formula & symmetry & functional & result \\
\hline
BiSc$_{2}$AlTe$_{5}$ & #156 & r2SCAN+rVV10 & cell volume V 1695 Å³; number of formula units Z 6 \\
PtNiCu$_{2}$ & #119 & EAM (force field) & volume of the conventional unit cell 93.69 Å³; number of atoms in the cell 8 \\
Sn$_{3}$PbSe$_{2}$Te$_{2}$ & #42 & r2SCAN & cell volume (32 atoms) 1004 Å³ \\
Ni$_{3}$ZnAl$_{2}$ & #164 & PBE & conventional cell volume 72.66 Å³; number of formula units Z 1 \\
W$_{2}$MoSi$_{6}$ & #21 & PET-OMat-S (machine-learned potential) & unit-cell volume 244.5 Å³; number of formula units Z 2 \\
YRu$_{2}$ & #227 & r2SCAN & unit-cell volume 423.8 Å³; number of atoms in the cell 24; volume per atom 17.66 Å³ \\
CaAuRuSi$_{2}$ & #119 & r2SCAN-L & unit cell volume (Z = 2) 174.8 Å³ \\
Li$_{2}$BeF$_{4}$ & #148 & vdW-DF2 & unit-cell volume (hexagonal axes) 1414 Å³; number of formula units Z 18 \\
Heusler ZrNi$_{2}$Ga & - & MS-PBEl & cell volume V (Z = 4) 223.3 Å³ \\
YTi$_{4}$N$_{6}$ & #12 & r2SCAN & unit cell volume 244.9 Å³; number of atoms in the cell 22 \\
LiZnBN$_{2}$ & #119 & HSE06 & cell volume 121.0 Å³; number of atoms in the cell 10; volume per atom 12.10 Å³ \\
MgIr$_{2}$O$_{6}$ & #150 & r2SCAN & cell volume (27 atoms) 275.1 Å³ \\
Li$_{3}$MnBr$_{6}$ & #14 & r2SCAN+U+rVV10 & unit cell volume 478.2 Å³; number of atoms in the cell 20 \\
Sr2ZrLaO6 & Fm-3m & MACE-MPA-0 (machine-learned potential) & unit cell volume (40 atoms) 684.2 Å³ \\
ReNiRu$_{2}$ & #25 & r2SCAN & cell volume V 52.64 Å³; number of atoms in the cell 4 \\
CsCdBr$_{3}$ & #194 & PBE & cell volume V (10 atoms) 374.8 Å³ \\
Ti$_{3}$CoS$_{6}$ & #148 & SevenNet-0 (machine-learned potential) & unit cell volume (hexagonal axes) 497.8 Å³; number of formula units Z 3; volume per atom 16.59 Å³ \\
YbNiIn$_{2}$ & #63 & PBEsol & unit cell volume 322.8 Å³; number of atoms in the cell 16 \\
C$_{14}$H$_{10}$N$_{2}$ & #14 & rVV10 & cell volume V (Z = 2) 469.0 Å³; volume per atom 9.019 Å³ \\
cubic perovskite CsHgF3 & Pm-3m & PW91 & volume of the unit cell (Z = 1) 100.3 Å³ \\
BiCr$_{4}$Se$_{8}$ & #166 & r2SCAN & conventional cell volume (hexagonal axes, 39 atoms) 936.4 Å³; volume per atom 24.01 Å³ \\
Pt$_{4}$Ag$_{5}$ & #139 & EAM (force field) & unit cell volume (18 atoms) 280.9 Å³; volume per atom 15.60 Å³ \\
double perovskite Ba2CoReO6 & - & SevenNet-0 (machine-learned potential) & cell volume 550.1 Å³; number of atoms in the cell 40 \\
ordered Hg$_{0.75}$Cd$_{0.25}$Te & #215 & HSEsol & unit cell volume 271.7 Å³; number of atoms in the cell 8; volume per atom 33.96 Å³ \\
SrGeSe$_{2}$ & #26 & r2SCAN+rVV10 & unit cell volume 206.5 Å³; number of formula units Z 2 \\
Nb2InSn3 & Fdd2 & PET-MAD-S 1.6 (machine-learned potential) & cell volume V (48 atoms) 1096 Å³; volume per atom 22.83 Å³ \\
Y$_{5}$Ge$_{2}$O$_{12}$ & #12 & SevenNet-0 (machine-learned potential) & unit cell volume (Z = 2) 498.0 Å³ \\
ZrV$_{2}$O$_{4}$ & #74 & PBEsol & cell volume V 280.9 Å³; number of atoms in the cell 28 \\
TiCu$_{5}$ & #216 & EAM (force field) & cell volume V 315.1 Å³; number of atoms in the cell 24 \\
CdAs$_{2}$ & #98 & PET-MAD-S 1.6+D3(BJ) (machine-learned potential) & volume of the conventional unit cell (Z = 4) 298.8 Å³ \\
BaCd2S3 & Cmmm & SevenNet-l3i5 (machine-learned potential) & volume of the conventional unit cell (Z = 2) 346.4 Å³ \\
GaAl$_{2}$AsSb$_{2}$ & #44 & PET-MAD-S 1.6 (machine-learned potential) & volume of the conventional unit cell 325.1 Å³; number of atoms in the cell 12 \\